Ag2Cu2Cl5 (space group P21/m) | hybrid DFT (HSE06) | calculated band gap of the monolayer: 1.40 eV
hexagonal AlSe (space group P63mc) | r2SCAN+rVV10 | calculated band gap of the monolayer: 2.29 eV | calculated minimum direct band gap of the monolayer: 2.99 eV
monoclinic CdPSe2S (space group C2/m) | hybrid DFT (HSE06) | calculated band gap of the monolayer: 2.60 eV
monoclinic C7H7CoNO6 (space group C2/c) | r2SCAN+rVV10 | calculated band gap of the monolayer: 2.16 eV | calculated monolayer minimum same-spin direct bandgap: 2.16 eV
triclinic C22H28MnN4O6 (space group P-1) | r2SCAN+rVV10 | calculated band gap of the monolayer: 1.74 eV
orthorhombic MgMoTeO6 (space group P21212) | hybrid DFT (HSE06) | calculated band gap of the monolayer: 4.32 eV
rhombohedral Na2TeCl6 (space group R-3) | hybrid DFT (HSE06) | calculated band gap of the monolayer: 4.00 eV
monoclinic AsP (space group C2/m) | hybrid DFT (HSE06) | calculated band gap of the monolayer: 1.53 eV
tetragonal BaCoSi (space group P4/nmm) | r2SCAN+rVV10 | calculated band gap of the monolayer: 0.00 eV
rhombohedral Na2TeBr6 (space group R-3) | hybrid DFT (HSE06) | calculated band gap of the monolayer: 3.52 eV
monoclinic MnGeO2 (space group P21) | r2SCAN+U+rVV10 | calculated band gap of the monolayer: 2.30 eV | calculated minimum direct band gap of the monolayer: 2.46 eV
orthorhombic BaMnSi (space group Cmcm) | r2SCAN+rVV10 | calculated band gap of the monolayer: 0.00 eV